First-principles data

1. AgPd2FeO4 (space group C2/m, monoclinic): PBEsol (remark: another spin order may be lower) net magnetic moment 1.80 μB per formula unit
2. CuPaBO5 (space group C2/c, monoclinic): r2SCAN net magnetic moment 0.00 μB/formula unit
3. WVS2Te2 (space group P-6m2, hexagonal): r2SCAN+rVV10 (remark: another spin order may be lower) total spin moment 1.01 μB/formula unit
4. D03 triiron silicide: PBEsol total spin moment 4.77 μB per formula unit
5. Fe4Co3Pd (space group Im-3m, cubic): r2SCAN+rVV10 (remark: another spin order may be lower) total spin moment per formula unit 18.23 μB
6. BaSrFe4Se8 (space group P4/m, tetragonal): HSE06 (remark: not the ground state) net magnetisation per formula unit 12.00 Bohr magnetons
7. Tm3GaN (space group Pm-3m): PBE (remark: 4f moments left out) total magnetic moment 0.00 μB per formula unit
8. Nb2WCrN4 (space group Fmm2, orthorhombic): PBEsol (remark: another spin order may be lower) magnetic moment 1.24 μB per formula unit